With PBE, we obtain for AlB2N3 (space group I-4m2) a cell volume V (Z = 2) of 88.75 Å³.

With PET-OMATPES (a learned potential that was trained on r2SCAN), at its own relaxed structure and not DFT's, we obtain for δ-VN a cell volume V of 69.44 Å³ and a number of formula units Z of 4.

With HSE06, we obtain for Nb2Au4Cd3 (space group P-3m1) a cell volume V (9 atoms) of 166.4 Å³.

With r2SCAN, we obtain for TiRhZn (space group P4mm) a cell volume V (6 atoms) of 87.36 Å³.

With r2SCAN, we obtain for Y₂Cu₂Ge₃ (space group Cmcm) a cell volume V (Z = 4) of 508.5 Å³.

Calculations on ZnTl₂SnSb₄ (space group I4̄2m) with HISS yield a cell volume V of 536.1 Å³ and a number of formula units Z of 2.

Calculations on CaPb₃ (space group Pm3̄m) with PBEsol yield a cell volume V of 115.2 Å³ and a number of atoms in the cell of 4.

With MACE-MPA-0 (machine-learned potential), we obtain for Hf₅ZrZn₂O₂ (space group Amm2) a cell volume V of 328.8 Å³ and a number of formula units Z of 2.